Simulation summary

HSE06 predicts that interstitial Ni in amorphous SiO2 (mean over sites) (remark: this method missed its lab check; a learned potential made the glass; HSE06 spreads holes too much in silica) has an ε_vert(+2→+1) − E_VBM of 3.06 eV, an Ec − E_vert(+2→+1) of 4.43 eV, an ε_vert(+1→+2) − E_VBM of 0.61 eV and an Ec − E_vert(+1→+2) of 6.88 eV.